Calculated properties

With GGA-PBE, we obtain for Cd₃Y (Pm-3m) (wavelength: 633, thickness: 10) a least plasma energy over polarisations of 5.89 eV, an energy of the lowest plasmon of 9.82 eV, a width of the clear window above the lowest plasmon of 1.07 eV, a reflectance at 633 nm of 61 %, a plasmonic quality −ε1/ε2 at 633 nm of 0.61 and a lightness L* of 80. Calculations on AlInPAs (Pmm2) (-1% biaxial strain in the (001) plane) with GGA-PBEsol yield a lattice constant a of 4.025 Å, a lattice constant b of 4.051 Å, a lattice constant c of 5.831 Å, a density of 4.327 g/cm³, a mean distance to the nearest neighbour of 2.442 Å and a shortest distance from Al to its first shell of neighbours of 2.390 Å. With r²SCAN, we obtain for CaSiF₆ (calcium silicofluoride) (R-3) a volume of 14 Å³/atom. Calculations on NiLuGe₂ (Cmcm) with r²SCAN yield a density of 9.30 g/cm³, an energy above competing phases of 27 meV/atom, a cohesive energy of 4.82 eV/atom and a states at Fermi level of 0.35 per eV per atom. With G0W0 with spin-orbit coupling, we obtain for GaSbP₂O₈ (C2) a theoretical band gap of 7.0 eV. With r²SCAN+rVV10, we obtain for BiCl₂F (Pnma) a highest vibration at Γ, without the longitudinal shift of 415 cm⁻¹, a strongest Raman line between 120 and 400 cm⁻¹ of 185 cm⁻¹, a scattering efficiency of the strongest Raman line between 120 and 400 cm⁻¹ of 690.1 10⁻⁹ per cm and steradian, a scattering efficiency of all the Raman lines between 120 and 400 cm⁻¹, longitudinal ones aside of 1845.1 10⁻⁹ per cm and steradian and a share of the strongest Raman line between 120 and 400 cm⁻¹ in the spectrum's area of 30 %. Calculations on MoWCGe (P3m1) with GGA-PBE yield a density of states within about 0.2 eV of the Fermi level of 0.413 states/eV per atom and a mean Fermi velocity of 4.291 10⁵ m/s. Calculations on AuGdSb (P6₃/mmc) with r²SCAN+rVV10 yield a largest atomic moment of 7.09 μB, a magnetisation of 0.00 T, a size of the spin polarisation at Fermi level of 0.0 % and a lead of parallel spins over the best other order of -12 meV per magnetic atom. Calculations on BiCs (P4/mmm) with GGA-PBEsol yield an elastic Debye temperature of 159.5 K. Calculations on HgLi₂O₂ (I4/mmm) with DD-r²SCANH with spin-orbit coupling yield a theoretical band gap of 5.2 eV. With HSE, we obtain for Li2SnGeS4 (I-42m) a theoretical band gap of 2.4 eV. With GGA-PBEsol, we obtain for Al₂Pd₂Sr (I4/mmm) (wavelength: 633, thickness: 10) a least plasma energy over polarisations of 5.59 eV, a ratio of the second-greatest to the greatest of the three principal plasma energies of 1, a reflectance at 633 nm of 79 %, a plasmonic quality −ε1/ε2 at 633 nm of 1.96, a lightness L* of 87 and a redness a* of -4. With r²SCAN, we obtain for NiNaRbO₃ (C2/c) a volume of 14 Å³/atom. Calculations on InZn₂AsSe₂ (P3m1) with r²SCAN+rVV10 yield a formation energy of -0.6 eV/atom. With HSE, we obtain for the (010) GeSiO₄ surface (P2₁2₁2) (4.7 Å film) a theoretical band gap of 5.5 eV. Calculations on CdCuNaS₂ (P3m1) with r²SCAN yield a density of 4.36 g/cm³, an energy above competing phases of 12 meV/atom and a cohesive energy of 3.19 eV/atom.